First-principles data

r2SCAN predicts that Nd(HCO2)3 [R3m] has a phonon contribution to the Helmholtz free energy (T = 50 K) of 154 meV/atom, a phonon contribution to the Helmholtz free energy (T = 100 K) of 153 meV/atom, a phonon contribution to the Helmholtz free energy (T = 200 K) of 145 meV/atom, a phonon contribution to the Helmholtz free energy (T = 298 K) of 131 meV/atom, a phonon contribution to the Helmholtz free energy (T = 600 K) of 63 meV/atom and a phonon contribution to the Helmholtz free energy (T = 1000 K) of -70 meV/atom.